Simulation summary

At the r2SCAN+U level, TlFeCrF6 (space group Cc) shows a formation energy of -2.63 eV per atom.
At the PET-OMAD-S (machine-learned potential) level, YCu3P (space group I4mm) shows a formation energy of -0.57 eV per atom.
According to DFT (LDA), MgHg3SSe3 (space group P3m1) has a formation energy of -0.53 eV per atom.
According to DFT-r2SCAN, CuIn2AsTe2 (space group I-4m2) has a formation energy of -0.38 eV per atom.
At the DFT (LDA) level, In2GaAlAs4 (space group Pmm2) shows a formation energy of -0.29 eV per atom.
At the DFT-HSE06 level, Y2AsPO6 (space group R3m) shows a formation energy of -2.68 eV per atom.
According to DFT-PBEsol, CdZnS2 (space group P3m1) has a formation energy of -0.69 eV per atom.
According to DFT-PBEsol, BaAgGa6 (space group P4/mmm) has a formation energy of -0.32 eV per atom.
At the DFT-HSE06 level, Sc4FeZn3 (space group P4/mmm) shows a formation energy of -0.22 eV per atom.
At the DFT-r2SCAN level, Sc4Pt3Sb4 (space group P-4m2) shows a formation energy of -1.22 eV per atom.
At the DFT (LDA) level, C10H6Br6N2O2 (space group P-1) (remark: doubtful: it includes the strain energy of another functional's geometry) shows a formation energy of -0.27 eV per atom.
At the r2SCAN+rVV10 level, Y15Bi4Mg5AsSe15 (space group P4/mmm) shows a formation energy of -1.60 eV per atom.
At the SCAN level, MoBr3 (space group Pmmn) shows a formation energy of -0.76 eV per atom. In the lab, MoBr3 (phase not stated) shows a formation enthalpy of -284 kJ/mol (298 K).
According to MACE-MPA-0 (machine-learned potential), Zr2Ag3Ge (space group Pmm2) has a formation energy of -0.17 eV per atom.
According to r2SCAN+rVV10, C15H13CdN3O5S (space group P-1) has a formation energy of -0.32 eV per atom.
At the r2SCAN+rVV10 level, La2Pt8NiPd (space group P6/mmm) shows a formation energy of -0.77 eV per atom.
According to DFT (LDA), NbSbO5 (space group P4/nmm) (remark: doubtful: it includes the strain energy of another functional's geometry) has a formation energy of -2.04 eV per atom.
According to DFT-r2SCAN, ZrZnAl (space group P-6m2) has a formation energy of -0.51 eV per atom.
At the BLYP level, CaLaPd (space group I4mm) shows a formation energy of -0.59 eV per atom.
At the r2SCAN+rVV10 level, CoRh2Te6 (space group C2/m) shows a formation energy of -0.35 eV per atom.
According to r2SCAN+U, AgCoPO4 (space group P-1) has a formation energy of -1.77 eV per atom.
At the DFT-r2SCAN level, K3B5O8(OH)2 (space group Fdd2) shows a formation energy of -2.33 eV per atom.
At the PET-OMat-S (machine-learned potential) level, Ca3RhCu (space group P21/m) shows a formation energy of -0.25 eV per atom.
According to DFT-r2SCAN, MgAl2SiP4 (space group Pmc21) has a formation energy of -0.63 eV per atom.
According to DFT (LDA), Rb2InBiBr6 (space group R3) (remark: doubtful: it includes the strain energy of another functional's geometry) has a formation energy of -1.36 eV per atom.
At the DFT-r2SCAN level, HfPdIn5 (space group P4/mmm) shows a formation energy of -0.26 eV per atom.
At the DFT-HSE06 level, ZrI3 (zirconium triiodide) (space group Pmmn) shows a formation energy of -1.15 eV per atom. In the lab, ZrI3 (phase not stated) shows a formation enthalpy of -397.48 kJ/mol, or -1.0299 eV/atom (298 K).
At the r2SCAN+rVV10 level, CeCl3F (space group C2/m) shows a formation energy of -2.70 eV per atom.
At the DFT-r2SCAN level, Mg4ScAg3 (space group Im-3m) shows a formation energy of -0.06 eV per atom.
At the DFT-r2SCAN level, La4CuO7 (space group C2/m) shows a formation energy of -3.22 eV per atom.
According to r2SCAN+SOC, Ta3NbGa4 (space group Cm) has a formation energy of -0.31 eV per atom.
According to PET-OMAD-S+D3(BJ) (machine-learned potential), Te2AsPSe (space group C2/m) has a formation energy of 0.00 eV per atom.